Simulation summary

When BaPdN (P4₂/mmc, No. 131) is calculated with DFT (PBEsol), the unit cell volume (6 atoms) is 121.9 Å³.
When WAs (P6₃mc, No. 186) is calculated with PET-OMAD-S (machine-learned potential), the unit cell volume is 67.48 Å³ and the number of formula units Z is 2.